DFT results

[r2SCAN+rVV10 and r2SCAN] B2 Ba3 S6 [C2/c, monoclinic]: centre wavenumber of the strongest Raman band = 444 cm^-1, percentage of the total Raman spectral area in the strongest line = 16, scattering efficiency of the most intense Raman band = 110 ×10⁻⁹ per cm per sr, total Raman scattering efficiency = 700 ×10⁻⁹ per cm per sr, average electronic dielectric constant = 4.19
[r2SCAN+rVV10] As1 B1 Mg4 Se4 [Cmc2₁, orthorhombic]: net magnetic moment μ = 0.00 μB/atom
[HISS] scheelite LiYF₄(101) slab, 9.3 Å thick film (remark: doubtful: it includes the strain energy of another functional's geometry): surface formation energy = 1.09 J/m^2
[r2SCAN+rVV10] Bi5 S2 Se5 [C2/m, monoclinic]: reflectance at 450 nm = 55 %, reflectance at 550 nm = 49 %, reflectance at 633 nm = 46 %, reflectance at 650 nm = 45 %
[r2SCAN+rVV10] Ba2SrMgTe2S3 [P21/m]: calculated density = 4.75 g/cm³, decomposition energy (negative if stable) = 58 meV atom⁻¹, cohesive energy E_c = 4.39 eV/atom
[r2SCAN+rVV10] Sc1 Te3 [P2₁/m, monoclinic]: shear modulus G = 15 GPa, modulus of elasticity in tension = 39 GPa
[r2SCAN+U shifted to the HSE06 gap] alpha-SrCr₂O₄: optical absorption edge at 1 μm⁻¹ (direct transitions only) = 4.98 eV, theoretical absorption onset energy minus bandgap = 0.42 eV, optical absorption edge at 10 μm⁻¹ (direct transitions only) = 5.21 eV, linear absorption coefficient (direct transitions, 589 nm) = 0.00 per μm, limiting efficiency of a 0.5-micrometre-thick solar cell based on the direct absorption spectrum = 0.0 %
[DFT-r2SCAN] CsRu2O8 [R-3m]: real permittivity ε′ at 633 nm = 5.1, imaginary permittivity ε″ at 633 nm = 0.01
[DFT-r2SCAN] B4 C1 [Cm, monoclinic], T/K = 600: lattice contribution to the thermal conductivity = 53 W/mK, κ_lat without phonon-isotope scattering = 57 W/mK, phonon thermal conductivity for a grain size of 100 nm = 27 W/mK, lattice contribution to the thermal diffusivity = 12 mm²/s, isochoric heat capacity Cv = 4.37 MJ/(m³ K), heat-capacity-weighted anharmonic linewidth (% of frequency) = 0.55
[DFT-r2SCAN] C3 Ge3 Mo4 Ti2 [C2/c, monoclinic]: plasma frequency = 3.78 eV, square root of the mean-square Fermi velocity = 3.59 ×10⁵ m/s, ρ_0 × λ = 13.2 ×10⁻¹⁶ Ω m², plasma frequency along the direction where it is lowest = 3.21 eV, Drude plasma energy (maximum over directions) = 4.20 eV, best-axis ρλ = 10.7 ×10⁻¹⁶ Ω m²
[DFT-HSE06] LiSrPO4 [P61]: theoretical E_g (direct) = 7.13 eV, theoretical band gap with SOC = 7.06 eV
[r2SCAN+rVV10] C₁₂H₈CuN₂O₄ [Cc, monoclinic]: ratio of bulk to shear moduli (K/G) = 2.37, longitudinal sound velocity v_L = 4.63 km/s, transverse wave speed c_T = 2.40 km/s, Debye velocity = 2.69 km/s, Debye temperature (Θ_D) = 348 K, lower limit of lattice thermal conductivity = 0.99 W/mK